First-principles data

[r2SCAN meta-GGA] Ca1 Rh3 Si2 in P6/mmm: unit-cell volume = 96.60 Å³, number of atoms in the cell = 6
[DFT (PBE)] Ca2 Mo1 N3 in C2/m: cell volume = 403.2 Å³, number of formula units Z = 4